DFT results

C16H34N6O4S2 in P-1 by r²SCAN+rVV10 → electrons per atom (filled shells, N 2p) 3.6, band centre from the valence band top (filled shells, N 2p) -5.56 eV, electrons per atom (filled shells, S 3p) 4.5, band centre from the valence band top (filled shells, S 3p) -1.15 eV
Cd(SO2)2(AsF6)2 in Fdd2 by r2SCAN → electrons per atom (filled shells, S 3p) 2.1, band centre from the valence band top (filled shells, S 3p) -4.43 eV, electrons per atom (filled shells, O 2p) 4.7, band centre from the valence band top (filled shells, O 2p) -2.84 eV, electrons per atom (filled shells, F 2p) 5.6, band centre from the valence band top (filled shells, F 2p) -2.66 eV
Cs5SiAs3 in Pnma by r²SCAN+rVV10 → electrons per atom (filled shells, Cs 5p) 5.9, band centre from the valence band top (filled shells, Cs 5p) -9.76 eV, electrons per atom (filled shells, Si 3p) 2.6, electrons per atom (filled shells, As 4s) 1.7, band centre from the valence band top (filled shells, As 4s) -9.55 eV, electrons per atom (filled shells, As 4p) 4.4
lanthanum copper sulfide LaCuS2 in P21/c by r2SCAN → electrons per atom (filled shells, La 5d) 1.8, electrons per atom (filled shells, La 4f) 0.2, band centre from the valence band top (filled shells, La 4f) -1.91 eV, electrons per atom (filled shells, Cu 3d) 9.7, band centre from the valence band top (filled shells, Cu 3d) -1.98 eV, electrons per atom (filled shells, S 3p) 4.8
magnesium iridium silicide Mg2Ir2Si in P4/mbm by r2SCAN → electrons per atom (filled shells, Ir 5d) 8.4, band centre from the Fermi level (filled shells, Ir 5d) -3.63 eV, electrons per atom (filled shells, Si 3p) 3.1, band centre from the Fermi level (filled shells, Si 3p) -5.04 eV
Ba-Zn-Ga compound Ba3Zn2Ga9 in Immm by r2SCAN → electrons per atom (filled shells, Ba 5p) 5.9, band centre from the Fermi level (filled shells, Ba 5p) -13.50 eV, electrons per atom (filled shells, Zn 3d) 10, band centre from the Fermi level (filled shells, Zn 3d) -7.53 eV, electrons per atom (filled shells, Ga 4s) 1.3, band centre from the Fermi level (filled shells, Ga 4s) -6.08 eV
nickel iron telluride NiFeTe2 in P-4m2 by r²SCAN+rVV10 → electrons per atom (filled shells, Te 5p) 4.4, band centre from the Fermi level (filled shells, Te 5p) -3.39 eV
C6H4Cl2MnN2 in P21/c by r²SCAN+rVV10 → electrons per atom (filled shells, Mn 3d) 5.2, band centre from the valence band top (filled shells, Mn 3d) -2.02 eV, electrons per atom (filled shells, C 2p) 2.6, band centre from the valence band top (filled shells, C 2p) -5.68 eV, electrons per atom (filled shells, N 2p) 3.4, band centre from the valence band top (filled shells, N 2p) -4.19 eV
NdRu4P12 skutterudite by r2SCAN → electrons per atom (filled shells, Nd 5d) 2.1, band centre from the Fermi level (filled shells, Nd 5d) -3.96 eV, electrons per atom (filled shells, Ru 4d) 7.4, band centre from the Fermi level (filled shells, Ru 4d) -2.46 eV, electrons per atom (filled shells, P 3p) 3.4, band centre from the Fermi level (filled shells, P 3p) -3.95 eV
La-Rh-Bi compound La2Rh3Bi2 in I213 by r2SCAN → electrons per atom (filled shells, Bi 6s) 1.7, band centre from the Fermi level (filled shells, Bi 6s) -11.10 eV, electrons per atom (filled shells, Bi 6p) 3.4, band centre from the Fermi level (filled shells, Bi 6p) -2.72 eV
Hf-Zr-Ga compound Hf5Zr5Ga6 in Amm2 by r2SCAN → electrons per atom (filled shells, Ga 4p) 2.5, band centre from the Fermi level (filled shells, Ga 4p) -1.94 eV
rubidium gallium iodide Rb5GaI6 in C2/m by r²SCAN+rVV10 → electrons per atom (filled shells, Rb 4p) 6.0, band centre from the valence band top (filled shells, Rb 4p) -10.01 eV, electrons per atom (filled shells, Ga 4s) 2.0, band centre from the valence band top (filled shells, Ga 4s) -3.06 eV, electrons per atom (filled shells, Ga 4p) 1.0, electrons per atom (filled shells, I 5p) 5.7
CrPd6Au5 in P2/m by r2SCAN → electrons per atom (filled shells, Cr 3d) 4.8, band centre from the Fermi level (filled shells, Cr 3d) -1.60 eV, electrons per atom (filled shells, Pd 4d) 9.4, band centre from the Fermi level (filled shells, Pd 4d) -2.23 eV, electrons per atom (filled shells, Au 5d) 9.7, band centre from the Fermi level (filled shells, Au 5d) -4.10 eV
C19H15N3OS in P21 by r²SCAN+rVV10 → electrons per atom (filled shells, C 2p) 2.8, band centre from the valence band top (filled shells, C 2p) -4.70 eV, electrons per atom (filled shells, H 1s) 0.7, band centre from the valence band top (filled shells, H 1s) -5.53 eV, electrons per atom (filled shells, O 2p) 4.6, band centre from the valence band top (filled shells, O 2p) -3.13 eV
Pd7InSb2P2 in I4/mmm by r2SCAN → electrons per atom (filled shells, Sb 5s) 1.8, band centre from the Fermi level (filled shells, Sb 5s) -9.18 eV, electrons per atom (filled shells, Sb 5p) 3.1, band centre from the Fermi level (filled shells, Sb 5p) -3.19 eV, electrons per atom (filled shells, P 3p) 3.4, band centre from the Fermi level (filled shells, P 3p) -4.03 eV
Cs2IBr in R-3m by r²SCAN+rVV10 → electrons per atom (filled shells, Cs 5p) 6.0, band centre from the valence band top (filled shells, Cs 5p) -6.76 eV, electrons per atom (filled shells, I 5p) 5.8, band centre from the valence band top (filled shells, I 5p) -0.23 eV, electrons per atom (filled shells, Br 4p) 5.8, band centre from the valence band top (filled shells, Br 4p) -0.80 eV
Pt-Cu-Zn compound Pt2Cu3Zn8 in C2/m by r2SCAN → electrons per atom (filled shells, Pt 5d) 9.4, band centre from the Fermi level (filled shells, Pt 5d) -3.62 eV, electrons per atom (filled shells, Cu 3d) 9.8, band centre from the Fermi level (filled shells, Cu 3d) -3.05 eV, electrons per atom (filled shells, Zn 3d) 10, band centre from the Fermi level (filled shells, Zn 3d) -7.51 eV
Y4Bi2AsTe in P2/m by r²SCAN+rVV10 → electrons per atom (filled shells, Y 4d) 2.0, electrons per atom (filled shells, Bi 6s) 1.6, band centre from the Fermi level (filled shells, Bi 6s) -11.24 eV, electrons per atom (filled shells, Bi 6p) 3.9, band centre from the Fermi level (filled shells, Bi 6p) -2.66 eV, electrons per atom (filled shells, As 4s) 1.5
thulium nickel phosphide TmNi4P2 in P42/mnm by r2SCAN → electrons per atom (filled shells, Tm 5d) 2.5, electrons per atom (filled shells, Ni 3d) 8.8, band centre from the Fermi level (filled shells, Ni 3d) -2.23 eV, electrons per atom (filled shells, P 3p) 3.8, band centre from the Fermi level (filled shells, P 3p) -5.16 eV
Ag2ZnGa8 in C2/m by r2SCAN → electrons per atom (filled shells, Ga 4p) 2.1, band centre from the Fermi level (filled shells, Ga 4p) -3.80 eV
CaCu2SiS4 in I-42m by r2SCAN → electrons per atom (filled shells, Cu 3d) 9.8, band centre from the valence band top (filled shells, Cu 3d) -1.77 eV, electrons per atom (filled shells, Si 3p) 2.2, electrons per atom (filled shells, S 3p) 4.9, band centre from the valence band top (filled shells, S 3p) -4.00 eV
magnesium titanium oxide MgTi11O20 in Pm by r²SCAN+U → electrons per atom (filled shells, Ti 3d) 2.0, band centre from the valence band top (filled shells, Ti 3d) -4.91 eV, electrons per atom (filled shells, O 2p) 5.0, band centre from the valence band top (filled shells, O 2p) -5.43 eV
Fe(NH3)3F3 in P21/c by r²SCAN+U+rVV10 → electrons per atom (filled shells, F 2p) 5.7, band centre from the valence band top (filled shells, F 2p) -2.89 eV
CuGe13Si17P in Pm by r2SCAN → electrons per atom (filled shells, Cu 3d) 9.7, band centre from the Fermi level (filled shells, Cu 3d) -3.51 eV, electrons per atom (filled shells, Ge 4s) 1.3, band centre from the Fermi level (filled shells, Ge 4s) -9.43 eV, electrons per atom (filled shells, Ge 4p) 2.7, band centre from the Fermi level (filled shells, Ge 4p) -3.84 eV
lanthanum gallium antimonide La8GaSb5 in I-4 by r²SCAN+rVV10 → electrons per atom (filled shells, La 5d) 2.1, band centre from the Fermi level (filled shells, La 5d) -1.99 eV, electrons per atom (filled shells, La 4f) 0.1, band centre from the Fermi level (filled shells, La 4f) -1.63 eV, electrons per atom (filled shells, Ga 4s) 1.2, band centre from the Fermi level (filled shells, Ga 4s) -5.68 eV
cobalt hafnium telluride CoHfTe2 in Cmce by r²SCAN+rVV10 → electrons per atom (filled shells, Te 5p) 4.3, band centre from the Fermi level (filled shells, Te 5p) -3.50 eV
C14H16O4S in P-1 by r²SCAN+rVV10 → electrons per atom (filled shells, S 3p) 3.8, band centre from the valence band top (filled shells, S 3p) -3.31 eV
Ti-Ni-Pt compound TiNi5Pt6 in Cmmm by r2SCAN → electrons per atom (filled shells, Ti 3d) 2.8, band centre from the Fermi level (filled shells, Ti 3d) -3.05 eV, electrons per atom (filled shells, Ni 3d) 8.7, band centre from the Fermi level (filled shells, Ni 3d) -1.98 eV, electrons per atom (filled shells, Pt 5d) 9.0, band centre from the Fermi level (filled shells, Pt 5d) -3.85 eV
Mg3AsN in P4/mbm by r2SCAN → electrons per atom (filled shells, As 4s) 1.8, band centre from the valence band top (filled shells, As 4s) -10.38 eV, electrons per atom (filled shells, As 4p) 5.0, band centre from the valence band top (filled shells, As 4p) -2.15 eV, electrons per atom (filled shells, N 2p) 5.1, band centre from the valence band top (filled shells, N 2p) -2.98 eV
Cs2Pb(TeO3)2 in R-3m by r2SCAN → electrons per atom (filled shells, Te 5s) 1.2, band centre from the valence band top (filled shells, Te 5s) -8.49 eV, electrons per atom (filled shells, Te 5p) 2.1, band centre from the valence band top (filled shells, Te 5p) -4.14 eV, electrons per atom (filled shells, O 2p) 5.0, band centre from the valence band top (filled shells, O 2p) -2.45 eV
bismuth titanium sulfide BiTiS3 in Pnma by r²SCAN+rVV10 → electrons per atom (filled shells, Bi 6s) 1.9, band centre from the Fermi level (filled shells, Bi 6s) -11.40 eV, electrons per atom (filled shells, Bi 6p) 2.2, electrons per atom (filled shells, Ti 3d) 2.7, band centre from the Fermi level (filled shells, Ti 3d) -2.89 eV, electrons per atom (filled shells, S 3p) 4.7
strontium indium sulfide SrIn2S4 in Cmcm by r2SCAN → electrons per atom (filled shells, In 5s) 0.9, band centre from the valence band top (filled shells, In 5s) -5.69 eV, electrons per atom (filled shells, In 5p) 1.5, electrons per atom (filled shells, S 3p) 4.9, band centre from the valence band top (filled shells, S 3p) -1.73 eV